First-principles data

Cd2SnSiAs4 (I-4) by Boltzmann equation in r2SCAN -> off-diagonal fraction κ<sub>OD</sub>/κ<sub>L</sub> at 300 K (BTE, r2SCAN) 1.16 %, lattice thermal conductivity anisotropy κ<sub>max</sub>/κ<sub>min</sub> at 300 K (r2SCAN) 1.09, lowest directional κ<sub>L</sub> at 300 K (r2SCAN) 5.86 W/m-K, mean relative phonon linewidth at 300 K (r2SCAN) 1.2 %, directionally averaged lattice thermal conductivity κ<sub>L</sub> at 300 K from the r2SCAN phonon BTE 6.20 W/m-K
NaPr<sub>3</sub>Ge<sub>4</sub>O<sub>13</sub> (P-1, #2) by Boltzmann equation in r2SCAN -> off-diagonal fraction κ<sub>OD</sub>/κ<sub>L</sub> at 300 K (BTE, r2SCAN) 27.60 %, r2SCAN Boltzmann-transport lattice thermal conductivity anisotropy (highest/lowest direction) at 300 K 1.43, minimum over directions of the lattice thermal conductivity κ<sub>l</sub> at 300 K from r2SCAN Boltzmann transport 1.46 W/m-K, mean phonon Γ/ω at 300 K (r2SCAN BTE) 2.56 %, average lattice thermal conductivity at 300 K (r2SCAN) 1.7 W/m-K
Cu<sub>2</sub>ZnSiSe<sub>4</sub> (Pmn2<sub>1</sub>, #31) by Boltzmann equation in r2SCAN -> off-diagonal fraction κ<sub>OD</sub>/κ<sub>L</sub> at 300 K (BTE, r2SCAN) 2.84 %, r2SCAN Boltzmann-transport lattice thermal conductivity anisotropy (highest/lowest direction) at 300 K 1.27, minimum over directions of the lattice thermal conductivity κ<sub>l</sub> at 300 K from r2SCAN Boltzmann transport 4.31 W/m-K, mean phonon Γ/ω at 300 K (r2SCAN BTE) 2.15 %, average lattice thermal conductivity at 300 K (r2SCAN) 4.9 W/m-K
Dy6ReO12 (P21/c) by Boltzmann equation in r2SCAN -> off-diagonal fraction κ<sub>OD</sub>/κ<sub>L</sub> at 300 K (BTE, r2SCAN) 15.90 %, mean relative phonon linewidth at 300 K (r2SCAN) 2.3 %
Mg4ZnO5 (C2/m) by Boltzmann equation in r2SCAN -> off-diagonal fraction κ<sub>OD</sub>/κ<sub>L</sub> at 300 K (BTE, r2SCAN) 5.00 %, r2SCAN Boltzmann-transport lattice thermal conductivity anisotropy (highest/lowest direction) at 300 K 1.86, minimum over directions of the lattice thermal conductivity κ<sub>l</sub> at 300 K from r2SCAN Boltzmann transport 11.37 W/m-K, mean phonon Γ/ω at 300 K (r2SCAN BTE) 1.40 %, average lattice thermal conductivity at 300 K (r2SCAN) 16.2 W/m-K
Cd<sub>4</sub>BeTe<sub>5</sub> (I-4, #82) by Boltzmann equation in r2SCAN -> off-diagonal fraction κ<sub>OD</sub>/κ<sub>L</sub> at 300 K (BTE, r2SCAN) 2.24 %, r2SCAN Boltzmann-transport lattice thermal conductivity anisotropy (highest/lowest direction) at 300 K 1.14, minimum over directions of the lattice thermal conductivity κ<sub>l</sub> at 300 K from r2SCAN Boltzmann transport 3.53 W/m-K, mean phonon Γ/ω at 300 K (r2SCAN BTE) 1.34 %, average lattice thermal conductivity at 300 K (r2SCAN) 3.9 W/m-K
CaSn<sub>4</sub>Te<sub>5</sub> (I4/mmm, #139) by Boltzmann equation in r2SCAN+rVV10 -> off-diagonal fraction κ<sub>OD</sub>/κ<sub>L</sub> at 300 K (BTE, r2SCAN) 18.24 %, r2SCAN Boltzmann-transport lattice thermal conductivity anisotropy (highest/lowest direction) at 300 K 2.24, minimum over directions of the lattice thermal conductivity κ<sub>l</sub> at 300 K from r2SCAN Boltzmann transport 0.82 W/m-K, mean phonon Γ/ω at 300 K (r2SCAN BTE) 6.00 %, directionally averaged lattice thermal conductivity κ<sub>L</sub> at 300 K from the r2SCAN phonon BTE 1.50 W/m-K